DFT results

At the HSE level, delafossite CuScO2 in #166 shows a unit cell volume (hexagonal axes, 12 atoms) of 153.4 Å³.